compound  space group  system  method  remark  result  experiment
S-Ge-Te glass (46 at.% Ge and 5 at.% Te, balance S)  -  -  r2SCAN+rVV10  a learned potential made the glass  harmonic heat capacity (500 K) 0.434 J/(g K); harmonic heat capacity (600 K) 0.439 J/(g K)  -
InRbS2  R-3m  -  PET-OMat-S (machine-learned potential)  without LO-TO splitting  highest zone-center phonon 266 cm-1  -
Pt9RhNi2  P4/mmm  -  r2SCAN meta-GGA  -  states at the Fermi level 1.17 per eV per atom  -
AlAgS2  Pna2_1  +1.5% uniaxial strain along [001]  r2SCAN+SOC  -  energy relative to the unstrained cell 1.269 meV/atom; uniaxial stress, positive in tension 1.288 GPa  -
InZnPt2  P4/mmm  -  r2SCAN meta-GGA  -  field gradient Vzz (Zn) -0.88 ×10²¹ V/m²; field gradient's asymmetry (Zn) 0.00; quadrupole coupling size (Zn) 2.60 MHz; highest NQR line (Zn) 0.779 MHz; field gradient Vzz (In) -5.99 ×10²¹ V/m²; field gradient's asymmetry (In) 0.00  -
Sn3NiLa3  C2/m  -  r2SCAN meta-GGA  -  formation energy -0.8 eV/atom  -
BeB2H8  C2/c  -  r2SCAN+rVV10  -  quadrupole coupling size (B) 0.984 MHz; highest NQR line (B) 0.540 MHz  -
GdKO2  R-3m  -  r2SCAN meta-GGA  -  electrons per atom (filled shells, K 3p) 6.0; band centre from the valence band top (filled shells, K 3p) -12.41 eV; electrons per atom (filled shells, Gd 5d) 1.2; band centre from the valence band top (filled shells, Gd 5d) -1.75 eV; electrons per atom (filled shells, Gd 4f) 7.1; band centre from the valence band top (filled shells, Gd 4f) -1.99 eV  -
Sc6C2O  C2/m  -  r2SCAN meta-GGA  -  interband ε2 (0.5 eV) 26; interband ε2 (0.75 eV) 16; interband ε2 (1 eV) 16; interband ε2 (1.25 eV) 19; interband ε2 (1.5 eV) 15; interband ε2 (2 eV) 9.2  -
MoV2TiO10  P4/n  -  r2SCAN+rVV10  -  density 3.88 g/cm³; energy above competing phases 40 meV/atom; cohesive energy 6.06 eV/atom  -
Eu2RbF8  C2/m  at 300 K  r2SCAN meta-GGA  -  cubic forces at classical thermal displacements percent of harmonic 22; four phonon percent of heat carrying phonons scattering 11; tunnelling percent of conductivity 13  -
inverse spinel Fe2MgO4  P4_122  (110) face  r2SCAN+U  -  surface ionization energy 5.5 eV  -
AlSrF5  P2_1/c  aluminum self-interstitial (Al(i))  r2SCAN with HSE06 band edges  further charges may be stable  transition level above valence band (+3/+1) 6.66 eV; transition level below conduction band (+3/+1) 3.15 eV  -
MgBi2O4  C2/m  p-type carriers  HSE06 with spin–orbit coupling  -  highest power factor over relaxation time (300 K) 12 ×10¹⁰ W/(m K² s); highest power factor over relaxation time (600 K) 27 ×10¹⁰ W/(m K² s); highest power factor over relaxation time (900 K) 43 ×10¹⁰ W/(m K² s)  -
BiMn6O12P  F-43m  -  r2SCAN+U  -  colour CIELAB (L*) 52; colour CIELAB (a*) -11; colour CIELAB (b*) 5; colour CIELAB (C*) 12  -
SnIrCa  P4/nmm  119Sn nuclear gamma resonance (NGR) spectrum  r2SCAN meta-GGA  -  isomer shift against CaSnO3 or SnO2 (Sn) 1.67 mm/s; quadrupole splitting (Sn) 0.30 mm/s; field gradient Vzz (Sn) -3.67 ×10²¹ V/m²; field gradient's asymmetry (Sn) 0.00  -
PrAsO4  I4_1/a  at 300 K  r2SCAN meta-GGA  -  lattice thermal conductivity within one 100 nm grain (a) 6.0 W/(m K); lattice thermal conductivity within one 100 nm grain (b) 6.0 W/(m K); lattice thermal conductivity within one 100 nm grain (c) 4.4 W/(m K)  -
Ga2Si2O7  P2_1/c  magnesium substitutional on gallium (MgGa)  r2SCAN with HSE06 band edges  -  transition level below conduction band (+1/0) 5.80 eV; transition level above valence band (0/-1) 1.56 eV; transition level below conduction band (0/-1) 4.27 eV  -
ZnNb4C2S  P-6m2  -  SG4  -  density of states within about 0.2 eV of the Fermi level 0.478 states/eV per atom  -
BaVO3  Pm-3m  -  r2SCAN+U  has imaginary modes; may be too low, without LO-TO splitting  highest phonon frequency 1349 cm-1  -
ScAgP2O7  C2  -  r2SCAN meta-GGA  -  field gradient Vzz (Ag) 11.6 ×10²¹ V/m²; field gradient's asymmetry (Ag) 0.34; field gradient Vzz (Sc) 0.63 ×10²¹ V/m²; field gradient's asymmetry (Sc) 0.67; quadrupole coupling size (Sc) 3.33 MHz; highest NQR line (Sc) 0.679 MHz  -
Ga4InMgO8  F-43m  -  GGA-PBEsol  -  formation energy -1.9 eV/atom  -
Co3Fe2Ti  Cmmm  -  r2SCAN meta-GGA  -  calculated band gap 0.0 eV  -
MgCaAsI  P-3m1  lithium substitutional on magnesium (LiMg)  the study of a defect (r2SCAN+rVV10, against HSE06's band edges, with one trapped carrier's self-interaction removed)  -  defect's formation energy in mid-gap, under the growth that favours it 0.08 eV  -
BiSc5SiSe3S2  Cm  -  r2SCAN meta-GGA  -  density of states within about 0.4 eV of the Fermi level 0.313 states/eV per atom  -
C5H4Br2CuN  P2_1/c  -  r2SCAN+rVV10  -  nearest neighbours (H–C) 1.08 Å; nearest neighbours (N–C) 1.34 Å; nearest neighbours (C–C) 1.38 Å; nearest neighbours (C–Br) 1.90 Å; nearest neighbours (N–Cu) 1.99 Å; nearest neighbours (Cu–Br) 2.46 Å  -
Cr3NiB6  Amm2  -  r2SCAN meta-GGA  -  magnetic moment 0.0 μB/atom  -
jadeite (NaAlSi2O6)  C2/c  -  r2SCAN meta-GGA  -  electron Frohlich coupling 1.91; electron polaron binding 174 meV; electron polaron mass 0.64 m_e; hole Frohlich coupling 6.26; mean longitudinal polar phonon 88 meV  -
NaI(100) grown on BaI2(001)  -  -  r2SCAN+rVV10 with HSE06 band edges  -  valence offset (film less substrate) -0.285 eV; conduction offset (film less substrate) 0.287 eV  -
alpha-Mo3Bi2O12  -  -  r2SCAN meta-GGA  -  static dielectric constant 25  static permittivity 19 (ceramic, at microwave frequency)
ordered Ba0.125Sr0.875Ge2  Pm  -  HSE06 hybrid DFT  -  calculated band gap 0.7 eV  -
BaLaCuO5B  P4bm  -  r2SCAN meta-GGA  -  bulk modulus 117 GPa  -